{"compound": "Pb₄Ni₃", "space_group": "C2/m, #12", "method": "r2SCAN", "Pb-site bond distance averaged over the first neighbor shell [Å]": 2.786}